First-principles data

Crystal; Space group; Theory; Result
HfNb3C4; Pmmn; PBEsol; "unit-cell volume (Z = 2) 180.1 Å³; volume per atom 11.26 Å³"
Sn4P7N; R3; r2SCAN; volume of the conventional unit cell (hexagonal axes, Z = 3) 714.7 Å³